DFT results

strontium dialuminate (C2/c, no. 15), (001) plane strained biaxially by -1% by DFT-HSE06 → calculated energy gap 5.66 eV; vs measured: SrAl4O7 (C2/c): optical gap = 5.11 eV (powder, doped with 15% Dy3+, combustion synthesis, UV absorption)
GaScIn2N4 (Cm, no. 8), (100) plane strained biaxially by +2% by DFT-HSE06 → calculated energy gap 1.96 eV
TiH4 (C2/c, no. 15), at 2 gigapascals by HSE06+D3(BJ) → calculated energy gap 0.00 eV
KLiSe (P4/nmm) by DFT-HSE06 → calculated energy gap 3.58 eV
trifluorosulfonium tetrafluoroborate (P6_3mc, no. 186) by HSE06+D3 → calculated energy gap 7.93 eV
ScGaCl6 (C2, no. 5) by evGW@r2SCAN → calculated energy gap 7.38 eV
CuAuAl2Te4 (I-4, no. 82) by DFT-HSE06 → calculated energy gap 1.80 eV
ordered Hg0.25Zn0.75Se (Pmn2_1, no. 31) by DFT-HSE06 → calculated energy gap 1.70 eV
Ti4GaGe (P-6m2), on the lattice of Ti4GaSn by LAK → calculated energy gap 0.00 eV
Cu3(P2O7)2 (P-1, no. 2) by DFT-HSE06 → calculated energy gap 1.77 eV
ordered Ge0.125Si0.875 (Pmm2, no. 25) by DFT-HSE06 → calculated energy gap 1.10 eV
AuS2Cl (C2221), +1% uniaxial strain along [100], other dimensions held by DD-r2SCANH → calculated energy gap 1.88 eV
As2I4 (P-1) by DFT-HSE06 → calculated energy gap 2.04 eV
Pr5Ru2O12 (C2/m, no. 12) by DFT-HSE06 (remark: 4f levels left out) → calculated energy gap 1.95 eV
C26H18Cl2N2Pd (P-1) by r2SCAN+rVV10 → calculated energy gap 1.85 eV
AgCd2InSe4 (I-42m, no. 121) by DFT-HSE06 → calculated energy gap 1.19 eV
SrGeS2 (Pmc2_1, no. 26) by DFT-HSE06 → calculated energy gap 1.36 eV
Ruddlesden–Popper Sr3Sn2O7 (Cmc2_1, no. 36) by DFT-r2SCAN → calculated energy gap 3.17 eV
Mg4CdHgTe6 (P1) by MN15-L → calculated energy gap 1.97 eV
LiTl2AgS4 (I-4, no. 82) by DFT-HSE06 → calculated energy gap 1.28 eV
CuS2C2O6F6 (P-1, no. 2) by HSE06+D3(BJ) → calculated energy gap 3.89 eV
CsLiCdTe2 (I-4m2), (100) surface, 9.2 Å film by N12-SX → calculated energy gap 2.63 eV
SrMgZn2In (Imm2) by DFT-r2SCAN → calculated energy gap 0.00 eV
Hg5Cd12SnSe6S12 (Cm, no. 8) by r2SCAN+rVV10 → calculated energy gap 0.48 eV
NaBS2O8 (P2/c) by DFT-r2SCAN → calculated energy gap 7.02 eV
Sn3MoTe3O2F16 (C2) by DD-r2SCANH with spin-orbit coupling → calculated energy gap 3.66 eV
RbYIn2Cl6 (R3, no. 146) by DFT-HSE06 → calculated energy gap 4.22 eV
BaMn2PN (Cmcm, no. 63) by DFT-HSE06 → calculated energy gap 1.10 eV
TiV2Ga3 (Cmmm, no. 65), uniaxial [010] strain of +1.2% by DFT-HSE06 → calculated energy gap 0.00 eV
CdBiSb (P3m1, no. 156) by DFT-HSE06 → calculated energy gap 0.00 eV
WAs (P4/nmm, no. 129) by HSE03 → calculated energy gap 0.00 eV
LuAl3SiC4 (P3m1, no. 156) by DFT-HSE06 → calculated energy gap 1.35 eV